We ran r²SCAN with HSE06 band edges on Fe on Si's site in β-Si3N4 in P63/m (in the growth that favours it most) and found that its defect formation enthalpy with the Fermi energy at midgap is 1.78 eV.
We ran r²SCAN with HSE06 band edges on Ce on Pb's site in Rb2Li14Pb3O14 in Immm (site 4i at 0 0 0.23, in the growth that favours it most) and found that its defect formation enthalpy with the Fermi energy at midgap is -0.05 eV.
When a Sn substitutional on Bi ($\mathrm{Sn_{Bi}}$) in BiTe$_2$Tl in No. 166 (defect formation energy minimized over growth conditions) is calculated with r²SCAN+rVV10 with HSE06 band edges, the defect formation enthalpy with the Fermi energy at midgap is -0.01 eV.
We ran r²SCAN+rVV10 with HSE06 band edges on a Se substitutional on As ($\mathrm{Se_{As}}$) in AsSr in No. 189 (4h (1/3, 2/3, z) site with z = 0.21, growth conditions minimizing the defect formation energy) (remark: further charges may be stable) and found that its defect formation enthalpy with the Fermi energy at midgap is 0.81 eV.
When Ru in an interstitial position ($\mathrm{Ru_{i}}$) in α-GeTe (defect formation energy minimized over growth conditions) is calculated with r²SCAN+rVV10 with HSE06 band edges, the defect formation enthalpy with the Fermi energy at midgap is 2.44 eV.
We ran r²SCAN+rVV10 with HSE06 band edges on a Eu substitutional on Ca ($\mathrm{Eu_{Ca}}$) in CaP$_2$Sr$_2$ in No. 72 (defect formation energy minimized over growth conditions) and found that its defect formation enthalpy with the Fermi energy at midgap is 0.22 eV.
We ran r²SCAN+rVV10 with HSE06 band edges on H in an interstitial position ($\mathrm{H_{i}}$) in Se$_5$Te in No. 5 (defect formation energy minimized over growth conditions) and found that its defect formation enthalpy with the Fermi energy at midgap is 1.60 eV.
We ran r²SCAN with HSE06 band edges on a Pb substitutional on Bi ($\mathrm{Pb_{Bi}}$) in Bi$_2$CaO$_4$ in No. 15 (Wyckoff site 8f, x = 0.08, y = 0.26, z = 0.99, optimal growth conditions for forming this defect) and found that its defect formation enthalpy with the Fermi energy at midgap is 0.25 eV.
When a N interstitial ($\mathrm{N_{i}}$) in GeMgN$_2$ in No. 122 (assuming phase equilibrium with the bulk decomposition products) is calculated with r²SCAN with HSE06 band edges (remark: further charges may be stable), the defect formation enthalpy with the Fermi energy at midgap is 4.77 eV.
When a Li substitutional on Mg ($\mathrm{Li_{Mg}}$) in ordered MgGe$_{0.5}$Si$_{0.5}$N$_2$ in No. 31 (defect formation energy minimized over growth conditions) is calculated with r²SCAN with HSE06 band edges (remark: further charges may be stable), the defect formation enthalpy with the Fermi energy at midgap is 1.23 eV.
When a Sn substitutional on As ($\mathrm{Sn_{As}}$) in As$_2$Se$_3$ in No. 12 (4i site, fractional coordinates 0.3, 0, 0.86, growth regime where this defect forms most readily) is calculated with r²SCAN+rVV10 with HSE06 band edges (remark: further charges may be stable), the defect formation enthalpy with the Fermi energy at midgap is 0.36 eV.
When a Li substitutional on Zn ($\mathrm{Li_{Zn}}$) in stannite Cu$_2$GeSe$_4$Zn in No. 121 (defect formation energy minimized over growth conditions) is calculated with r²SCAN with HSE06 band edges, the defect formation enthalpy with the Fermi energy at midgap is 0.17 eV.
When an Al substitutional on Si ($\mathrm{Al_{Si}}$) in wurtz-stannite Cu$_2$MgS$_4$Si (defect formation energy minimized over growth conditions) is calculated with r²SCAN with HSE06 band edges, the defect formation enthalpy with the Fermi energy at midgap is -0.06 eV.
We ran r²SCAN+rVV10 with HSE06 band edges on a Ho substitutional on Au ($\mathrm{Ho_{Au}}$) in AuPS$_4$ in No. 2 (Wyckoff position 1h (0.5, 0.5, 0.5), at the chemical potential limit most favourable to the defect) and found that its defect formation enthalpy with the Fermi energy at midgap is 1.46 eV.
We ran r²SCAN with HSE06 band edges on Pr on Cu's site in CuGaSeS in I212121 (in the growth that favours it most) (remark: further charges may be stable) and found that its defect formation enthalpy with the Fermi energy at midgap is 2.88 eV.
We ran r²SCAN with HSE06 band edges on a Pr substitutional on Ga ($\mathrm{Pr_{Ga}}$) in β-Ga$_2$O$_3$ in No. 12 (4i site, fractional coordinates 0.34, 0, 0.19, growth regime where this defect forms most readily) and found that its defect formation enthalpy with the Fermi energy at midgap is 2.36 eV.
We ran r²SCAN+rVV10 with HSE06 band edges on interstitial Zn in 2H-MoS2 in P63/mmc (in the growth that favours it most) (remark: further charges may be stable) and found that its defect formation enthalpy with the Fermi energy at midgap is 1.89 eV.
When Si on Ga's site in Ga4SbAs3 in P-43m (in the growth that favours it most) is calculated with r²SCAN+rVV10 with HSE06 band edges, the defect formation enthalpy with the Fermi energy at midgap is 0.53 eV.
When Cr on Zn's site in CuZn2InSe4 in I-42m (in the growth that favours it most) is calculated with r²SCAN with HSE06 band edges, the defect formation enthalpy with the Fermi energy at midgap is 1.04 eV.
When Se vacancy in HgBeSe2 in Pna21 (site 4a at 0.11 0.15 0.6, in the growth that favours it most) is calculated with r²SCAN with HSE06 band edges, the defect formation enthalpy with the Fermi energy at midgap is 1.48 eV.
We ran r²SCAN with HSE06 band edges on a Li substitutional on Zn ($\mathrm{Li_{Zn}}$) in ordered inverse spinel O$_4$SnZn$_2$ in No. 91 (Wyck. 4a, frac. coords. 0 0.22 0, most defect-favoring growth limit) and found that its defect formation enthalpy with the Fermi energy at midgap is 0.98 eV.
When a vacancy on the Cl sublattice ($\mathrm{V_{Cl}}$) in Cl$_2$O$_2$U in No. 62 (assuming phase equilibrium with the bulk decomposition products) is calculated with r²SCAN with HSE06 band edges (remark: further charges may be stable), the defect formation enthalpy with the Fermi energy at midgap is 0.45 eV.
When interstitial Sb in Na2AuSb in Cmcm (in the growth that favours it most) is calculated with r²SCAN+rVV10 with HSE06 band edges, the defect formation enthalpy with the Fermi energy at midgap is 2.00 eV.
We ran r²SCAN with HSE06 band edges on H in an interstitial position ($\mathrm{H_{i}}$) in AsCdNa in No. 62 (defect formation energy minimized over growth conditions) and found that its defect formation enthalpy with the Fermi energy at midgap is 0.98 eV.